Computed values

According to DFT-r2SCAN, Ga1 Ru5 Y6 in Immm has an intensity reflection coefficient at 450 nm of 38 %, an intensity reflection coefficient at 550 nm of 47 %, an intensity reflection coefficient at 633 nm of 55 % and an intensity reflection coefficient at 650 nm of 56 %.
At the DFT-r2SCAN level, Ba3 O6 Te1 in P21/c shows a rate of change of the band gap with pressure of 42.4 meV/GPa, a calculated volume deformation potential of the band gap a_V of -4.21 eV, a calculated change in the smallest direct energy gap per unit volumetric strain of -5.53 eV and a bulk modulus of 99.4 GPa.
At the DFT-r2SCAN level, H2 K1 O2 P1 in C2/c shows a wavenumber ν̃ of the most intense IR line of 1185 cm^-1, an intensity of the strongest infrared line of 599 km/mol, a combined IR intensity of all vibrational modes of 1856 km/mol and a highest LO frequency of the IR-active modes of 2376 cm^-1.
At the DFT-r2SCAN level, Na2PdO3 in C2/m (at 300 K) shows a third-order force as a percentage of the second-order force for classical thermal displacements of 16, a Γ_4ph as a percentage of Γ_total for heat-carrying phonons of 15 and a wave-like tunneling share of κ_L in percent of 3.
At the DFT-r2SCAN level, C49 TiSi2 in Cmcm shows a lowest zone-centre optic mode frequency (negative when imaginary) of 198.8 cm^-1.
At the DFT-r2SCAN level, Sr2Ga3Si2 in C2/m shows a Bader volume averaged over Sr sites of 20.0 Å³, a Bader volume averaged over Ga sites of 24.7 Å³ and a Bader volume averaged over Si sites of 24.8 Å³.
At the r²SCAN+rVV10 level, La2 O1 Sc1 Y1 in P4/mmm shows a formation energy from the elements of -1.27 eV atom⁻¹.
According to r²SCAN with spin–orbit coupling, Cr1 S1 Se1 in P21/m has a magnetocrystalline anisotropy energy per unit volume of 0.37 MJ/m³, a magneto-crystalline anisotropy energy E_MCA of 0.13 meV per magnetic atom, a μ₀H_a of 2.0 T, a κ (magnetic hardness) of 1.48, an upper bound on (BH)_max of 43 kJ/m³ and a spin-only magnetisation of 0.46 T.
At the DFT-r2SCAN level, B4 S7 Sr1 in Pmn21 shows a second-order elastic constant C11 of 126 GPa, a second-order elastic constant C12 of 40.7 GPa, a second-order elastic constant C13 of 32.1 GPa, a second-order elastic constant C22 of 157 GPa, a second-order elastic constant C23 of 21.4 GPa and a second-order elastic constant C33 of 166 GPa.
At the DSH level, Ba1 Ni1 O3 in P63mc shows a calculated min. direct gap of 3.971 eV.
At the DFT-r2SCAN level, Co1 H6 Rb3 in Fm-3m shows an incompressibility of 26 GPa.
According to DFT-r2SCAN, N3 W1 Y1 in R3c has a lowest zone-centre optic mode frequency (negative when imaginary) of 129.6 cm^-1, a relative permittivity ε_r (electronic contribution, averaged over directions) of 10.87 and a static refractive index n(0) averaged over directions of 3.296.
At the DFT-r2SCAN level, Pt6 Sc5 Ti1 in Immm shows a hyperbolic bandwidth of 0.00 eV and an average interband ε₂ between 800 and 2500 nm of 23.
At the r²SCAN with spin–orbit coupling level, free carriers (electrons) in P2 Sr1 Zn2 in P-3m1 (remark: The undoped crystal's own electrons and holes change the coefficient by 10 μV/K or more up to 10¹⁸ per cm³ at 900 K, and the second set's often at heavier doping and lower temperature too. Those values hang on the gap, and on giving electrons and holes the same relaxation time. r2SCAN usually makes a gap too narrow. HSE06 gives these bands a gap of 1.45 eV) shows a S (300 K, doping 1e+18 cm⁻³) of -524 uV/K, a S (300 K, doping 1e+19 cm⁻³) of -328 uV/K, a S (300 K, doping 1e+20 cm⁻³) of -150 uV/K and a S (300 K, doping 1e+21 cm⁻³) of -47 uV/K.
At the r²SCAN+rVV10 level, As1 Sn4 Te7 in P-3m1 shows a minimum As–Te interatomic distance of 2.93 Å and a minimum Sn–Te interatomic distance of 2.94 Å.
According to r²SCAN+rVV10 with HSE06 band edges, Li2S (110) grown on MoO3 (100) has a valence band offset (Li2S relative to MoO3) of 2.52 eV and a conduction band offset (Li2S relative to MoO3) of 3.64 eV.
According to DFT-r2SCAN, Ba3CaSb2O9 in P-3m1 has an electric field gradient V_zz at Ca of -1.39 ×10²¹ V/m², a (V_xx − V_yy)/V_zz at the Ca site of 0.00, a magnitude of the Ca quadrupole coupling constant of 1.37 MHz, a highest zero-field quadrupole resonance frequency of the Ca nuclei of 0.294 MHz, an electric field gradient V_zz at Sb of 6.94 ×10²¹ V/m² and a (V_xx − V_yy)/V_zz at the Sb site of 0.00.
According to r²SCAN with HSE06 band edges, an As vacancy (V_As) in tetragonal As2O5 (site 4a at 0.1 0.1 0, in equilibrium with the phases into which the crystal would decompose) has a charge-state +3 formation energy (E_F at the VB maximum) of 4.48 eV, a charge-state +2 formation energy (E_F at the VB maximum) of 5.48 eV, a charge-state +1 formation energy (E_F at the VB maximum) of 6.56 eV, a charge-state 0 formation energy (E_F at the VB maximum) of 8.33 eV, a charge-state -1 formation energy (E_F at the VB maximum) of 10.68 eV and a charge-state -2 formation energy (E_F at the VB maximum) of 13.88 eV.
At the DFT-r2SCAN level, Al3 Au8 Sr3 in C2/m shows an ε″ (interband, 3 eV) of 6.7 and an ε″ (interband, 5 eV) of 4.8.
According to DFT-HSE06, CaBiTaO5 in Pbca has a calculated min. direct gap of 4.36 eV, a calculated SOC-corrected band gap of 4.03 eV and a calculated direct band gap with SOC of 4.04 eV.
According to Boltzmann equation in r²SCAN, O3 W1 in Pbcm has a wave-like tunneling fraction of the lattice thermal conductivity at 300 K from the Boltzmann transport equation with r2SCAN of 11.11 %, a ratio of maximum to minimum directional lattice thermal conductivity at 300 K from the Boltzmann transport equation with the r2SCAN functional of 1.89, a 300 K lattice thermal conductivity (LTC) in the lowest-κ direction from r2SCAN Boltzmann transport calculations of 5.37 W/mK, a r2SCAN BTE mode-averaged phonon linewidth normalized by frequency at 300 K of 1.84 % and an average κ_L (r2SCAN, 300 K) of 7.1 W/mK.
At the DFT-r2SCAN level, Ca3AlN3 in P21/c shows a r.m.s. amplitude of vibration of nitrogen parallel to the a axis at 298 K of 0.084 Å, a root mean square displacement (RMSD) of N along the crystallographic b axis at 298 K of 0.084 Å and a N c-axis RMS displacement at 298 K of 0.090 Å.
At the DFT-r2SCAN level, Hf1 Rh1 Sn1 in P-62m shows a Fermi-level DOS projected onto Hf 5d orbitals (per eV per Hf atom) of 0.31, a Fermi-level DOS projected onto Rh 4d orbitals (per eV per Rh atom) of 0.21, a Fermi-level DOS projected onto Sn 5s orbitals (per eV per Sn atom) of 0.016 and a Fermi-level DOS projected onto Sn 5p orbitals (per eV per Sn atom) of 0.13.
According to RS-DDH, Cd1 Hg1 Se3 Zn1 in Imm2 has a calculated energy gap of 0.96 eV.
At the DFT-r2SCAN level, Sc3Ir2Ga3 in P-62m shows a n(Ga 4p) per atom summed over filled states of 2.2 and an occupied Ga 4p band center relative to the Fermi level of -2.89 eV.
At the DFT-r2SCAN level, a Sn-for-Al substitution (Sn_Al) (site 1 of 3) in Al8 Co1 Hf2 in Cmmm (1 in 24) shows a unit-cell edge length a of 5.785 Å, a unit-cell edge length b of 5.795 Å, a c-axis length of 10.73 Å, a ⟨d⟩ from the doped site to its 12 NNs of 2.942 Å and a relative variation of the volume per atom of 1.476 %.
According to DFT-r2SCAN, Bi1 I1 Ni1 O6 in P-31c has a net spin moment of 0.00 μB/atom.
At the DFT-r2SCAN level, ScNbRh2Bi2 in Pmn21 shows a calculated min. direct gap of 0.92 eV and a calculated SOC-corrected band gap of 0.57 eV.
According to r²SCAN+rVV10, a randomly substituted solid solution of Al0.631In0.369P in F-43m has a mixing energy per atom (ΔE_mix) of 9.8 meV/atom, an interaction parameter Ω of 0.084 eV per shared site, a ρ of 3.39 g cm⁻³ and a (V − V_Vegard)/V_Vegard of -0.4 %.
At the DFT-r2SCAN level, a randomly substituted solid solution of Sc0.5Mn0.5IrSi in Pnma shows a mixing energy per atom (ΔE_mix) of 25.0 meV/atom, an interaction parameter Ω of 0.300 eV per shared site, a net spin magnetization of 0.00 μB/atom, a ρ of 9.88 g cm⁻³ and a (V − V_Vegard)/V_Vegard of 0.7 %.
According to HSE06+D3, Ir2 O7 Sn1 in C2/c has a formation energy from the elements of -0.83 eV atom⁻¹.
According to DFT-PBEsol, LiHg2InSe2S2 in P-4 (-1% biaxial strain in the (001) plane) has a calculated min. direct gap of 0.599 eV.